Simulation summary

B2TeF6 in P21 by r2SCAN+rVV10 -> cell volume V 612.4 Å³, number of formula units Z 4
Zr2WSi2 in P4/mbm by PET-OMAD-S (machine-learned potential) -> cell volume V (10 atoms) 166.6 Å³, volume per atom 16.66 Å³
BaCo2O4 in I41/a by r2SCAN -> cell volume V 373.2 Å³, number of formula units Z 4
Si7C in P-43m by GFN1-xTB (tight binding) -> cell volume V 151.1 Å³, number of atoms in the cell 8
V4BC2 in Cmcm by r2SCAN -> cell volume V (Z = 4) 275.0 Å³
Pb3Sn3S2Se4 in P-3m1 by r2SCAN -> cell volume V 329.1 Å³, number of atoms in the cell 12
scheelite-type CaMoO4 by PBEsol, at 300 K with vibrations, on the crystal relaxed again in that -> cell volume V (Z = 4) 311.3 Å³
TaNb2C3 in Immm by r2SCAN -> cell volume V (Z = 2) 134.5 Å³, volume per atom 11.21 Å³
InHfSbS5 in Pnma by r2SCAN+rVV10 -> cell volume V 760.6 Å³, number of atoms in the cell 32
Cs2SnSe3 in Cmcm by r2SCAN -> cell volume V 926.8 Å³, number of atoms in the cell 24, volume per atom 38.62 Å³
Zr11Sn2N10 in R-3m by r2SCAN -> cell volume V (hexagonal axes) 930.1 Å³, number of atoms in the cell 69
TiWO5 in Pmc21 by PET-OMAD-S (machine-learned potential) -> cell volume V 222.0 Å³, number of formula units Z 2, volume per atom 15.86 Å³